NaTlCa2O4 in Imma; HSE06 hybrid DFT; calculated direct gap E<sub>g</sub>^dir: 2.97 eV; calculated band gap including spin-orbit coupling: 2.59 eV; calculated minimum direct band gap with spin-orbit coupling: 2.98 eV
ClF<sub>3</sub>Ni in P1, #1; r²SCAN+U+rVV10; calculated direct gap E<sub>g</sub>^dir: 0.49 eV